First-principles data

With GGA-PBEsol, we obtain for orthorhombic MoNbPd₄ (No. 47) a cell volume (6 atoms) of 89.28 Å³ and a volume per atom of 14.88 Å³.
With r²SCAN, we obtain for orthorhombic LiGaO₂ (No. 19) a volume of the conventional unit cell of 520.3 Å³ and a number of atoms in the cell of 48.
With r2SCAN+U+rVV10, we obtain for orthorhombic CaMg₁₄FeO₁₆ (No. 47) a cell volume V of 308.2 Å³ and a number of formula units Z of 1.
Calculations on tetragonal Ca₄AsS₂Cl (No. 139) with r2SCAN+D3(BJ) yield a volume of the unit cell of 381.9 Å³ and a number of atoms in the cell of 16.
With GGA-PBEsol, we obtain for tetragonal AgInSe₂ (No. 141) a conventional cell volume of 347.9 Å³, a number of formula units Z of 4 and a volume per atom of 21.75 Å³.
Calculations on trigonal MgZnSSe (No. 156) with PET-OMat-S (machine-learned potential) yield a cell volume V (4 atoms) of 93.76 Å³.
Calculations on orthorhombic SrSnO₃ (No. 62) with r²SCAN yield a volume of the unit cell (Z = 4) of 265.0 Å³.
Calculations on rhombohedral In₆PAs₅ (No. 146) with GGA-PBEsol yield a unit cell volume (hexagonal axes) of 998.8 Å³ and a number of atoms in the cell of 36.
With HSE06, we obtain for rhombohedral Pt₃P₄S₄ (No. 146) a unit cell volume (hexagonal axes, Z = 3) of 552.8 Å³.
With r²SCAN, we obtain for tetragonal Sr₂C (No. 123) a unit cell volume of 215.8 Å³ and a number of formula units Z of 2.
With GGA-PBEsol, we obtain for NbCo3Al2 (P4/mmm) a unit cell volume (Z = 1) of 72.23 Å³.
With PBEsol+D3, we obtain for Rb2CdF4 (I4/mmm) a cell volume of 267.8 Å³ and a number of formula units Z of 2.
Calculations on tetragonal LiHg₂AlS₄ (No. 82) with r²SCAN yield a volume of the conventional unit cell of 360.5 Å³ and a number of atoms in the cell of 16.
Calculations on tetragonal Mo₂AlRh (No. 123) with r²SCAN yield a volume of the unit cell of 58.92 Å³, a number of formula units Z of 1 and a volume per atom of 14.73 Å³.
With HSE06, we obtain for BaSr4Ca4 (I4/mmm) a volume of the unit cell of 937.4 Å³ and a number of formula units Z of 2.
With LDA, we obtain for orthorhombic HfCoAl₂ (No. 63) a conventional cell volume of 234.9 Å³ and a number of atoms in the cell of 16.
With GGA-PBE, we obtain for CrRe2O6 (P42/mnm) a conventional cell volume of 189.5 Å³ and a number of formula units Z of 2.
With r2SCAN+rVV10, we obtain for C14H14Zr (Cc) a cell volume V of 1080 Å³ and a number of atoms in the cell of 116.
Calculations on cubic FeF₃ (No. 221) with GGA-PBEsol yield a unit cell volume of 57.57 Å³, a number of atoms in the cell of 4 and a volume per atom of 14.39 Å³.
With GGA-PBE, we obtain for trigonal Li₂TiN₂ (No. 164) a volume of the conventional unit cell of 44.55 Å³ and a number of formula units Z of 1.
With r²SCAN, we obtain for trigonal InAl₅As₃P₃ (No. 156) a unit cell volume (12 atoms) of 270.2 Å³ and a volume per atom of 22.52 Å³.
With r²SCAN, we obtain for rhombohedral Al₂B₅ (No. 166) a volume of the unit cell (hexagonal axes, 21 atoms) of 179.3 Å³.
With LDA, we obtain for Cs2ZrBrI5 (I4mm) a unit cell volume (Z = 2) of 692.4 Å³.
Calculations on orthorhombic RbKBr₂F₂ (No. 63) with PET-MAD-S 1.6+D3(BJ) (machine-learned potential) yield a unit-cell volume of 596.1 Å³ and a number of formula units Z of 4.
Calculations on hexagonal TiIrGa (No. 194) with GGA-PBE yield a unit cell volume (6 atoms) of 89.94 Å³ and a volume per atom of 14.99 Å³.
With LDA, we obtain for tetragonal SnCuO₂ (No. 99) a unit cell volume (Z = 1) of 59.93 Å³.
With GGA-PBEsol, we obtain for tetragonal Hf₃NbFe₄ (No. 123) a unit cell volume of 116.4 Å³ and a number of formula units Z of 1.
Calculations on cubic FePbGeTaO₆ (No. 216) with SevenNet-l3i5 (machine-learned potential) yield a cell volume (40 atoms) of 509.3 Å³ and a volume per atom of 12.73 Å³.
With r2SCAN+rVV10, we obtain for hexagonal CsNi₂₇Ge₉Te₁₈ (No. 187) a cell volume (Z = 1) of 1278 Å³.
With r2SCAN+rVV10, we obtain for monoclinic TlInCl₆ (No. 12) a unit-cell volume of 420.0 Å³, a number of formula units Z of 2 and a volume per atom of 26.25 Å³.
Calculations on tetragonal Pt₁₂AuSb₃ (No. 123) with r²SCAN yield a unit-cell volume of 263.7 Å³ and a number of formula units Z of 1.
Calculations on tetragonal InAlSb₂ (No. 115) with r²SCAN yield a cell volume of 128.9 Å³ and a number of atoms in the cell of 4.